DFT results

Ca3GaN3 (P63/m) was studied in r²SCAN, where its bulk modulus equals 87 GPa.
Within r²SCAN, the scandium platinum nitride Sc3PtN (Pnma, No. 62) is found to have a states at the Fermi level of 0.85 per eV per atom.
intermetallic SrAu3Ga3 (Pmmn, No. 59) was studied in r²SCAN, where its resistivity times mean free path along worst axis equals 21.8 ×10⁻¹⁶ Ω m².
inverse spinel Ga2MgO4 (110) (P4_122, No. 91) (half a layer of Ga termination above MgGaO4, from the bulk band edges) was studied in r²SCAN, where its surface ionization energy equals 6.61 eV.
the scandium gallium aluminum nitride Sc3GaAlN5 (R3m, No. 160) (+3% uniaxial strain along [0001], other dimensions held) was studied in r²SCAN, where its lowest optical phonon at the zone centre (negative if imaginary) equals 63.28 cm⁻¹, its mean electronic relative permittivity equals 5.875, its long-wavelength refractive index (mean over directions) equals 2.424 and its birefringence (extraordinary less ordinary index) equals -0.064.
Within mBJ, BiCl3 (Pmmn) is found to have a median energy of the optical transitions of 6.359 eV.
Within r²SCAN, intermetallic BaLa2In3 (P4/mmm, No. 123) is found to have a reflectance (450 nm) of 57 %, a reflectance (550 nm) of 63 %, a reflectance (633 nm) of 60 % and a reflectance (650 nm) of 59 %.
the copper cadmium aluminum telluride CuCdAlTe3 (Cm, No. 8) was studied in r²SCAN+rVV10, where its volume equals 29.4 Å³ per atom.
Sn2OFBr (Cmme, No. 67) (+5.4% shear strain between [010] and [001]) was studied in PBEsol (remark: without LO-TO splitting), where its highest zone-center phonon frequency equals 417 cm⁻¹.
the copper indium manganese selenide Cu2InMnSe4 (I-42m, No. 121) was studied in AM05, where its density of states within about 0.2 eV of the Fermi level equals 0.314 states/eV per atom, its spin polarisation near the Fermi level equals 98.92 % and its largest spin moment on one atom equals 3.798 μB.
Within r²SCAN, the calcium palladium arsenide CaPdAs (Pnma, No. 62) is found to have a net magnetic moment of 0.00 μB per atom.
Within r²SCAN+U, the magnesium manganese vanadium oxide Mg6MnV2O9 (C2/m, No. 12) is found to have a volume of 9.7 Å³ per atom.